Calculated properties

At the PBEsol level, BaTm63 (space group Fm-3m) (remark: 4f moments left out) shows a magnetic moment of 0.00 μB/atom.
According to r²SCAN, V3S4 (space group C2/m) has a magnetic moment of 0.00 μB/atom.
According to r²SCAN, RhNi$_{2}$Y$_{3}$As$_{3}$ (space group Cmcm) has a magnetic moment of 0.00 μB/atom.
According to WC, Ir$_{3}$Fe$_{2}$ (space group C2/m) (up-up-down spin configuration) has a magnetic moment of 0.22 μB/atom.
According to HSE06, Fe2Zn2Ge (space group P-3m1) has a magnetic moment of 1.07 μB/atom.
At the r²SCAN level, a (100)-oriented surface of TmCo2B2C (space group I4/mmm, no. 139) (d_slab = 3.5 Å) shows a magnetic moment of 0.70 μB/atom.
According to r2SCAN+U, Mn$_{3}$ZnO$_{7}$ (space group R-3) has a magnetic moment of 0.82 μB/atom.
According to r²SCAN, ScTi2 (space group Pmmn) has a magnetic moment of 0.07 μB/atom.
At the r²SCAN level, Fe$_{7}$WC (space group I-4m2) shows a magnetic moment of 1.76 μB/atom.
At the r2SCAN+rVV10 level, Al7Te10 (space group R32) shows a magnetic moment of 0.00 μB/atom.
At the r²SCAN level, GdLa$_{7}$O$_{12}$ (space group I2$_{1}$2$_{1}$2$_{1}$) shows a magnetic moment of 0.35 μB/atom.
According to r²SCAN, ZnNi$_{5}$Fe$_{4}$ (space group Pmmm) (remark: the magnetic order is undecided) has a magnetic moment of 1.45 μB/atom.
According to r²SCAN, SrIrF6·2H2O (space group P21/c) has a magnetic moment of 0.07 μB/atom.
At the r2SCAN+rVV10 level, ordered EuMg$_{0.5}$Zn$_{0.5}$ (space group P4/mmm) shows a magnetic moment of 0.00 μB/atom.
According to r²SCAN, SrCoIn4 (space group Pmma) has a magnetic moment of 0.00 μB/atom.
At the HSE03 level, Pt$_{5}$Mn$_{4}$ (space group I4/mmm) (remark: not the ground state) shows a magnetic moment of 2.04 μB/atom.
According to r2SCAN+rVV10, V$_{3}$Nb$_{4}$FeSe$_{20}$ (space group Pm) has a magnetic moment of 0.20 μB/atom.
According to r²SCAN, Co4AlGe3 (space group R3) has a magnetic moment of 0.38 μB/atom.
According to r²SCAN, Sc$_{4}$Si$_{3}$ (space group C2/c) (remark: the magnetic order is undecided) has a magnetic moment of 0.14 μB/atom.
According to rev-vdW-DF2, alpha-PdTi has a magnetic moment of 0.00 μB/atom.
According to r2SCAN+rVV10, CsDySe2 (space group R-3m) (remark: 4f moments left out) has a magnetic moment of 0.00 μB/atom.
According to HSE06+D3, Zn$_{2}$MgN$_{2}$ (space group P-3m1) has a magnetic moment of 0.00 μB/atom.
At the r²SCAN level, Al$_{4}$SiO$_{8}$ (space group P-1) shows a magnetic moment of 0.00 μB/atom.
At the r²SCAN level, RhBa$_{5}$ (space group Pmma) shows a magnetic moment of 0.02 μB/atom.